Compound; Symmetry; Theory; Remark; Lowest plasmon energy for the electric field along the most conductive direction or averaged over directions [eV]
Al₂Mo; P6₂22; r²SCAN, for the best-conducting or the mean polarisation; above a zero of ε1 at 0.62 eV that is too damped to count; 18.77
CsCl-type LaIn; Pm-3m; r²SCAN, for the best-conducting or the mean polarisation; above a zero of ε1 at 0.43 eV that is too damped to count; 10.16
AlB2-type Si₂Y; -; r²SCAN, for the best-conducting or the mean polarisation; -; 15.87
CuMgSn; Pnma; r²SCAN, for the best-conducting or the mean polarisation; above a zero of ε1 at 1.81 eV that is too damped to count; 13.57